ZrSiTe [P4/nmm, tetragonal] / rev-vdW-DF2 / unit cell volume (6 atoms): 130.6 Å³ / volume per atom: 21.77 Å³
CeRuGa2 [Cmcm] / r2SCAN / unit cell volume (16 atoms): 296.2 Å³